Crystal & Symmetry & Method & Result \\
\hline
PdWNb$_{6}$ & I4/mmm & PBEsol & cell volume (Z = 2) 270.9 Å³ \\
HgCdZn$_{2}$S$_{3}$Se & Pm & vdW-DF3-opt2 & cell volume (8 atoms) 186.4 Å³ \\
Co2HfGa & P4/mmm & r2SCAN+rVV10 & cell volume 53.03 Å³; number of atoms in the cell 4 \\
HfN2 & Pa-3 & r²SCAN & cell volume 133.7 Å³; number of formula units Z 4 \\
LaAgTe & P4/nmm & PET-OMat-S (machine-learned potential) & cell volume (Z = 2) 177.6 Å³; volume per atom 29.60 Å³ \\
Hf$_{4}$CN & I4$_{1}$md & r²SCAN & cell volume 379.0 Å³; number of formula units Z 4 \\
TaSnSe2 & P63/mmc & PET-OMat-S (machine-learned potential) & cell volume (Z = 2) 193.0 Å³ \\
Ti$_{2}$Te & C2/m & PBEsol & cell volume (24 atoms) 470.9 Å³ \\
Si6C4SnGe & Cm & optPBE-vdW & cell volume 367.9 Å³; number of atoms in the cell 24; volume per atom 15.33 Å³ \\
NbN & P-62m & SevenNet-0 (machine-learned potential) & cell volume (6 atoms) 70.58 Å³ \\
AgBa$_{3}$S$_{3}$Cl & R3m & r²SCAN & cell volume (hexagonal axes) 752.6 Å³; number of formula units Z 3; volume per atom 31.36 Å³ \\
Pt$_{5}$Co$_{2}$Fe & Cmmm & SevenNet-0 (machine-learned potential) & cell volume 226.3 Å³; number of atoms in the cell 16 \\
Ti3NbAl2C2 & P3m1 & PBEsol & cell volume (Z = 1) 110.2 Å³ \\
WRb$_{2}$ClBr$_{5}$ & I4mm & r²SCAN & cell volume (Z = 2) 569.4 Å³ \\
CuCs$_{2}$O$_{2}$ & Ibam & r²SCAN & cell volume (20 atoms) 460.4 Å³ \\
AuMg$_{2}$BaSi & Fmm2 & PET-MAD-S 1.6 (machine-learned potential) & cell volume 488.1 Å³; number of atoms in the cell 20 \\
AgCu$_{2}$AsTe$_{4}$ & I$\bar{4}$2m, No. 121 & r²SCAN & cell volume (Z = 2) 448.2 Å³; volume per atom 28.01 Å³ \\
Sn$_{3}$GeSe$_{4}$ & R3m & LDA & cell volume (hexagonal axes, 24 atoms) 603.8 Å³ \\
ReBiLaO$_{5}$ & C2/m & r²SCAN & cell volume (32 atoms) 483.8 Å³; volume per atom 15.12 Å³ \\
monoclinic WO3 & P21/c & vdW-DF-cx & cell volume 418.2 Å³; number of formula units Z 8 \\
PbHfSr$_{2}$O$_{6}$ & P4/mmm & MACE-MPA-0 (machine-learned potential) & cell volume (10 atoms) 148.9 Å³ \\
NiTa2O6 & P42/mnm & HSE06 & cell volume (Z = 2) 203.6 Å³ \\
As2PTe3 & Cm & rVV10 & cell volume 1338 Å³; number of formula units Z 8 \\
NbRuSr$_{2}$O$_{6}$ & P4/mmm & PBEsol & cell volume (10 atoms) 124.5 Å³ \\
HfSi$_{3}$C$_{3}$Sn & P3m1 & rev-vdW-DF2 & cell volume 226.2 Å³; number of formula units Z 2; volume per atom 14.14 Å³ \\
Cu8Au2Ge & C2/m & r²SCAN & cell volume (Z = 2) 299.9 Å³ \\
Ge4SnSiN8 & Pm & PET-MAD-S 1.6+D3(BJ) (machine-learned potential) & cell volume (14 atoms) 174.6 Å³ \\
PdKI$_{4}$ & Pmmm & r2SCAN+rVV10 & cell volume (Z = 1) 257.6 Å³ \\
ZnHgTe$_{2}$ & P3m1 & PET-OMat-S+D3(BJ) (machine-learned potential) & cell volume 126.3 Å³; number of formula units Z 1 \\
ZnCdSSe & P3m1 & r²SCAN & cell volume (8 atoms) 192.2 Å³ \\
InCuSc$_{2}$O$_{5}$ & P3m1 & rev-vdW-DF2 & cell volume 111.8 Å³; number of formula units Z 1; volume per atom 12.43 Å³ \\
Ge$_{5}$S$_{2}$Se$_{3}$ & C2/m & r2SCAN+rVV10 & cell volume 418.3 Å³; number of atoms in the cell 20 \\